Calculated properties

* lanthanum erbium silicide LaEr₂Si₄ (space group Immm, no. 71), (001) facet: r²SCAN surface energy per unit area 1.2 J m-2
* lithium gadolinium telluride LiGdTe₂ (space group P3m1, no. 156), (011̄2) facet: r²SCAN surface energy per unit area 0.3 J m-2
* Cs₉MgAs₈Cl₇(110) surface (space group P4̄2m, no. 111): r2SCAN+rVV10 (remark: perhaps lowered by a distortion) surface energy per unit area 0.1 J m-2
* SrAgBi intermetallic (space group F4̄3m, no. 216), (110) facet, 12.5 Å thin film: r²SCAN surface energy per unit area 0.6 J m-2
* CaMn2P2 (space group P-3m1), (0001) surface, ending in half a plane of Ca over P: r²SCAN (remark: The ionisation energy lies outside the usual range, so it may be wrong) surface energy per unit area 1.3 J m-2
* Zn₂AsI(110) surface (space group Pna2₁, no. 33): r2SCAN+rVV10 surface energy per unit area 0.4 J m-2
* tin niobium oxide Sn₂Nb₂O₇ (space group C2/m, no. 12), (010) facet, Sn termination above 2 O: r²SCAN surface energy per unit area 0.2 J m-2
* cesium rubidium iodide CsRb₂I₂ (space group P3̄m1, no. 164), (011̄1) facet: r2SCAN+rVV10 surface energy per unit area 0.1 J m-2
* FeIr₅ intermetallic (space group Cmmm, no. 65), (130) facet: r²SCAN surface energy per unit area 2.9 J m-2
* cobalt telluride CoTe₃ (space group Pnnm, no. 58), (102) facet, spin-unpolarized: r2SCAN+rVV10 surface energy per unit area 0.5 J m-2
* MoCo intermetallic (space group P2₁/m, no. 11), (110) facet: r²SCAN surface energy per unit area 2.8 J m-2
* gold tin antimonide AuSn₂Sb (space group R3̄m, no. 166), (112̄0) facet, 8.4 Å thin film: PET-OMat-S (machine-learned potential) surface energy per unit area 0.4 J m-2
* Ta3O7I (space group Cmcm), (010) surface: r²SCAN surface energy per unit area 0.0 J m-2
* Mg2MnSe3 (space group Imm2), (100) surface, 4.2 Å film: PBEsol+SOC (remark: not the ground state; doubtful: it includes the strain energy of another functional's geometry) surface energy per unit area 0.4 J m-2
* Ba₂RhNi₂ intermetallic (space group R3̄m, no. 166), (112̄0) facet, 6.3 Å thin film: PBEsol surface energy per unit area 0.9 J m-2
* TiW₇ intermetallic (space group Im3̄m, no. 229), (211) facet, a half-occupied layer of W termination above TiW₃: r²SCAN surface energy per unit area 3.8 J m-2
* cubic perovskite thallium magnesium trifluoride(100) surface: r²SCAN surface energy per unit area 0.4 J m-2
* tantalum beryllium boride TaBeB (space group I4₁md, no. 109), (101) facet: r²SCAN surface energy per unit area 3.8 J m-2
* Ag2CdSiTe2Se2 (space group C2), (100) surface: r2SCAN+rVV10 (remark: may be polar) surface energy per unit area 0.8 J m-2
* barium bismuth magnesium oxide Ba₄Bi₃MgO₁₂ (space group Im3̄m, no. 229), (310) facet: r²SCAN surface energy per unit area 0.9 J m-2
* Ti₄CoBi₂ intermetallic (space group I4/mcm, no. 140), (101) facet, 8.7 Å thin film: HSE06 (remark: doubtful: it includes the strain energy of another functional's geometry) surface energy per unit area 1.6 J m-2
* RbLaS4 (space group P4/nbm), (111) surface: r²SCAN surface energy per unit area 0.4 J m-2
* Ag₂In₂Sn intermetallic (space group P4/mbm, no. 127), (100) facet, 12.3 Å thin film: HSE06 (remark: doubtful: it includes the strain energy of another functional's geometry) surface energy per unit area 0.4 J m-2
* La₂NBi(100) surface (space group P4/nmm, no. 129), 4.8 Å thin film: r²SCAN surface energy per unit area 0.7 J m-2
* K2HfH6 (space group P-62m), (10-10) surface, 21.7 Å film: r²SCAN surface energy per unit area 0.5 J m-2
* Co3Zn (space group P-6m2), (11-20) surface, 6.3 Å film: HSE06 (remark: doubtful: it includes the strain energy of another functional's geometry) surface energy per unit area 1.4 J m-2
* ReTc3 (space group Pm-3n), (110) surface: PBEsol surface energy per unit area 3.2 J m-2
* BaCaO2 (space group Pnma), (101) surface: r²SCAN surface energy per unit area 0.8 J m-2
* Au₂BrCl₃(012̄) surface (space group P1̄, no. 2): r2SCAN+rVV10 surface energy per unit area 0.2 J m-2
* MgSc₂Pd₄Sn intermetallic (space group R3̄m, no. 166), (112̄0) facet, 4.6 Å thin film: vdW-DF2 (remark: doubtful: it includes the strain energy of another functional's geometry) surface energy per unit area 0.9 J m-2
* YbNi₃ intermetallic (space group R3̄m, no. 166), (101̄1) facet, a half-occupied layer of Yb termination above Ni: r²SCAN surface energy per unit area 1.8 J m-2
* Mg₂La₃In intermetallic (space group P4/mmm, no. 123), (110) facet, 13.8 Å thin film: r²SCAN surface energy per unit area 0.8 J m-2